NdKTe₂ (R3̄m) / r²SCAN+rVV10 / volume of the unit cell (hexagonal axes): 442.7 Å³ / number of formula units Z: 3